Na₃Tl₃CdCl₈ (space group R3̄m) by r²SCAN+SOC => energy separation of the spin-split valence bands 0.00 meV, VB spin-splitting coefficient α 0.00 eV Å, conduction-band spin splitting Δ_c 0.00 meV, SOC-induced spin-splitting parameter α (conduction band) 0.00 eV Å
Ca₄Ge₅Si₂ (space group P2/m) by r2SCAN => mean Bader charge on calcium atoms 1.37 e, mean Bader charge on germanium atoms -0.82 e, mean Bader charge on silicon atoms -0.67 e
KYP₄O₁₂ (space group P2₁) by r2SCAN => elastic stiffness constant C11 108 GPa, elastic stiffness constant C12 20.7 GPa, elastic stiffness constant C13 38.1 GPa, elastic stiffness constant C22 100 GPa, elastic stiffness constant C23 35.3 GPa, elastic stiffness constant C33 116 GPa
Ti4Ga2CN (space group P-3m1) by r2SCAN => average volume per atom 13.3 Å³ per atom
YAs3O9 (space group Cc) by r2SCAN => calculated VBM–CBM gap 4.22 eV
K₂ThS₃ (space group C2/m) by r²SCAN+rVV10 => effective electron mass at 11° to the [101] direction 0.80 mₑ, effective electron mass in the b direction 0.89 mₑ, effective electron mass at 9° to the [101̄] direction 1.3 mₑ
Ga₃BN₂P₂ (space group P4̄m2) by BEEF-vdW (remark: without LO-TO splitting) => highest-frequency Γ mode without LO–TO splitting 697 cm^-1
lutetium oxide (100) covered by calcium telluride (100) by r²SCAN+rVV10 => interface separation energy 1.38 J/m2, minimum atom–atom distance between film and substrate 2.18 Å, interface dipole potential step ΔV 2.27 eV
Li₄HfVO₆ (space group C2) by r²SCAN+U => formation energy per atom -2.74 eV per atom
Li₈PbSn₂ (space group R3̄m) by r2SCAN => reflectance trough wavelength 490 nm, minimum reflectance of the dip 33 %
CuMnS₂ (space group I4̄2d) by r2SCAN => avg. Bader vol. (Cu) 13.2 Å^3, avg. Bader vol. (Mn) 12.9 Å^3, avg. Bader vol. (S) 24.9 Å^3
Pd₁₂ZnBi₃ (space group P4/mmm) by r2SCAN => bulk modulus 148 GPa
SeOF (space group P1) by r²SCAN+rVV10 => hole effective mass along [010] 0.93 mₑ, hole effective mass at 6° from the a* axis 2.1 mₑ, m_h* (⊥ ab plane) 24 mₑ
BaCa19 (space group P4/mmm) by r2SCAN => bulk modulus 17 GPa
HfSeHBr (space group R3m), two-dimensional (2D) nanosheet, 2-layer-thick film by rVV10 (remark: doubtful) => electron effective mass m* 0.44 mₑ
HfPtCu (space group Cmcm) by r2SCAN => ε_2^inter(3 eV) 11, ε_2^inter(5 eV) 8.3